RPBE run on wurtzite-stannite Cu2CdGeS4 (Pmn21) finished: volume of the unit cell (Z = 2) = 339.2 Å³